Simulation summary

When Ba₄Pt₃Zn (Pmm2, No. 25) is calculated with r2SCAN, the states at the Fermi level per eV per atom of its element (Ba 5d) is 0.57, the states at the Fermi level per eV per atom of its element (Pt 5d) is 0.093 and the states at the Fermi level per eV per atom of its element (Zn 3d) is 0.007.
When CdMoTeO₆ (P-42₁m, No. 113) is calculated with r²SCAN+rVV10, the field gradient Vzz (Te) is -50.7 ×10²¹ V/m² and the field gradient's asymmetry (Te) is 0.67.
We ran HSE06+SOC on positive charge carriers (holes) in Zn₃BeSe₄ (I-42m, No. 121) and found that its Seebeck coefficient at 900 K (doping 1e+18 per cm³) is 667 μV/K, its Seebeck coefficient at 900 K (doping 1e+19 per cm³) is 470 μV/K, its Seebeck coefficient at 900 K (doping 1e+20 per cm³) is 278 μV/K and its Seebeck coefficient at 900 K (doping 1e+21 per cm³) is 126 μV/K.
When Ba₂Pd₁₂Si₇ (P-6, No. 174) is calculated with r2SCAN, the mean Bader charge (Ba) is 1.20 e, the mean Bader charge (Pd) is -0.49 e and the mean Bader charge (Si) is 0.50 e.
We ran HSE06 on YAsTe (Pnma, No. 62) and found that its calculated band gap with spin-orbit coupling is 0.00 eV.
We ran r²SCAN+rVV10 on BaCaBiH (P4/nmm, No. 129) and found that its mean electron effective mass is 0.57 electron masses.
We ran r2SCAN on Ti₂GeC (R-3m, No. 166) and found that its colour CIELAB (L*) is 76, its colour CIELAB (a*) is -2, its colour CIELAB (b*) is -2 and its colour CIELAB (C*) is 3.
When PdIn (C2/m, No. 12) is calculated with r2SCAN, the wavelength (dip in reflectance) is 520 nm and the reflectance (dip in reflectance) is 49 %.
When Mg₇SiN₆ (Ibam, No. 72) (at 600 kelvin) is calculated with r2SCAN, the frequency below which heat is carried (50%) is 92 cm-1 and the frequency below which heat is carried (90%) is 294 cm-1.
When YbTi₂Al₂₀ (Fd-3m, No. 227) is calculated with r2SCAN, the colour CIELAB (L*) is 87, the colour CIELAB (a*) is 0.00, the colour CIELAB (b*) is 1 and the colour CIELAB (C*) is 1.
We ran r²SCAN with HSE06 band edges on Se vacancy in CuZn2InSe4 (I-42m) (in the growth that favours it most) (remark: further charges may be stable) and found that its formation energy with Fermi level in mid gap is 2.08 eV.
We ran r2SCAN on TaNi4CuZn2Al2 (R-3m) and found that its density is 8.84 g/cm³, its energy above competing phases is 29 meV/atom, its cohesive energy is 4.44 eV/atom and its states at Fermi level is 0.44 per eV per atom.
When DyAuIn (P-62m, No. 189) is calculated with r2SCAN, the states at the Fermi level is 0.33 per eV per atom.
When Nb₄AlC₃ MAX phase (at 600 kelvin) is calculated with r2SCAN, the median free path (heat carriers) is 34 nm, the median speed (heat carriers) is 2.5 km/s and the median lifetime (heat carriers) is 13 ps.
When a neutral zirconium antisite on the iridium site in Zr₄IrGa (P4/mcc, No. 124) (24-atom cell, chemical potentials of the pure elements) is calculated with OFR2 (remark: doubtful: it includes the strain energy of another functional's geometry), the formation energy is 3.0 eV.
When Cu2Mn(PO4)2 (P1) is calculated with HSE06, the sizes of the largest moments within atomic spheres (Mn) is 4.18 μB and the sizes of the largest moments within atomic spheres (Cu) is 0.79 μB.
When a LaMg₃(110) contact on MgO(100) is calculated with r²SCAN+rVV10 with HSE06 band edges (remark: this method failed a lab check: a barrier's change between two metals on one substrate), the electron barrier is 2.39 eV and the hole barrier is 4.31 eV.
We ran r2SCAN on the (10-4) facet of CaGe (P2₁/c, No. 14) and found that its surface energy is 0.7 J/m².
We ran r²SCAN+rVV10 on Cs₃LiU₂S₆ (C2/m, No. 12) and found that its formation energy is -1.7 eV per atom.
We ran r²SCAN+rVV10 with HSE06 band edges on a tellurium-site vacancy in AgInGeTe₄ (I-4, No. 82) (growth conditions most conducive to defect formation) and found that its formation energy with Fermi level at valence band top (charge +2) is 1.42 eV, its formation energy with Fermi level at valence band top (charge +1) is 1.88 eV, its formation energy with Fermi level at valence band top (charge 0) is 1.57 eV, its formation energy with Fermi level at valence band top (charge -1) is 2.36 eV and its formation energy with Fermi level at valence band top (charge -2) is 3.26 eV.
We ran r2SCAN on La2Au2SnGe (P3m1) (remark: metallic, and in good metals electrons carry most of the heat) and found that its bulk over shear modulus is 2.10, its longitudinal sound speed is 3.67 km/s, its transverse sound speed is 1.98 km/s, its mean sound speed is 2.21 km/s, its Debye temperature is 224 K and its minimum lattice thermal conductivity is 0.49 W/(m K).
When CaLaCrTiO₆ (Pc, No. 7) is calculated with r²SCAN+U, the mean electron effective mass is 1.30 electron masses.
We ran r2SCAN on Ag₄SnP₁₀ (R3m, No. 160) and found that its elastic constant (C11) is 125 GPa, its elastic constant (C12) is 42.9 GPa, its elastic constant (C13) is 31.1 GPa, its elastic constant (C33) is 144 GPa, its elastic constant (C44) is 32.0 GPa and its elastic constant (C14) is 13.1 GPa.
We ran r2SCAN on YZnSi (I4₁md, No. 109) and found that its mean interband ε2 from 800 to 2500 nm is 16.
We ran r2SCAN on VAu₃ (P4/mmm, No. 123) and found that its unscreened plasma energy of free electrons is 4.76 eV, its least unscreened plasma energy over polarisations is 4.05 eV, its lowest plasmon is 10.88 eV, its plasmonic quality −ε1/ε2 at 633 nm is 0.17, its sunlight absorbed by an opaque piece is 38 % and its daylight through a 10 nm film is 20 %.
When MgVGe (P4/nmm, No. 129) is calculated with r2SCAN, the colour CIELAB (L*) is 74, the colour CIELAB (a*) is 1, the colour CIELAB (b*) is 0.00 and the colour CIELAB (C*) is 1.
When Cs₃LiTi₇O₁₆ (P1, No. 1) is calculated with r²SCAN shifted to the HSE06 gap, the refractive index at long wavelengths is 2.02, the electronic permittivity is 4.06, the refractive index at 589 nm is 2.07, the birefringence at long wavelengths is 0.164, the birefringence at 589 nm is 0.184 and the Abbe number is 27.
When LaZn₂Sn₂ (I4/mmm, No. 139) is calculated with r2SCAN, the permittivity at 633 nm (ε1) is -0.33 and the permittivity at 633 nm (ε2) is 21.
When ZrFeIrAl (F-43m) is calculated with r2SCAN, the shear modulus is 117 GPa, the Young's modulus is 296 GPa, the Poisson ratio is 0.26, the density is 10.3 g/cm³, the hydrostatic bulk modulus is 206 GPa and the universal anisotropy index is 0.01.
When C₁₃H₁₆N₂O₃ (P-1, No. 2) is calculated with r²SCAN+rVV10, the shear modulus is 5.4 GPa, the Young's modulus is 14.5 GPa, the Poisson ratio is 0.35, the density is 1.44 g/cm³, the hydrostatic bulk modulus is 14.7 GPa and the universal anisotropy index is 5.3.
We ran r2SCAN on Mg2AgZn2Hg (C2/m) (+0.75% biaxial strain in the (001) plane) and found that its volume is 18 Å³ per atom.
We ran r2SCAN on LaCu₄Ag₈ (I4/mmm, No. 139) and found that its quadrupole coupling size (Cu) is 15.5 MHz and its highest NQR line (Cu) is 8.53 MHz.